Simulation summary

At the r2SCAN shifted to the HSE06 gap level, CuLa3O2S3 (Pnma, orthorhombic) shows a theoretical onset–gap separation (E_onset − E_gap) of 0.37 eV, a direct absorption edge (α = 10 μm⁻¹) of 2.66 eV, an absorption coefficient at 589 nm from direct transitions of 0.78 per μm and an ideal solar cell efficiency for a 0.5 μm thick absorber with direct absorption only of 17.2 %.

According to r2SCAN shifted to the HSE06 gap, CuGa2LiSe4 (I-42m, tetragonal) has a theoretical onset–gap separation (E_onset − E_gap) of 0.06 eV, a direct absorption edge (α = 10 μm⁻¹) of 2.64 eV, an absorption coefficient at 589 nm from direct transitions of 4.3 per μm and an ideal solar cell efficiency for a 0.5 μm thick absorber with direct absorption only of 27.6 %.

According to r2SCAN+rVV10 shifted to the HSE06 gap, AgAuBaSe4Sn (C2, monoclinic) has a theoretical onset–gap separation (E_onset − E_gap) of 0.99 eV, a direct absorption edge (α = 10 μm⁻¹) of 2.51 eV, an absorption coefficient at 589 nm from direct transitions of 1.7 per μm and an ideal solar cell efficiency for a 0.5 μm thick absorber with direct absorption only of 13.4 %.

According to r2SCAN+U shifted to the HSE06 gap, TlMn2SnO6 (P1) has a theoretical onset–gap separation (E_onset − E_gap) of 0.69 eV, a direct absorption edge (α = 10 μm⁻¹) of 2.11 eV, an absorption coefficient at 589 nm from direct transitions of 9.9 per μm and an ideal solar cell efficiency for a 0.5 μm thick absorber with direct absorption only of 17.4 %.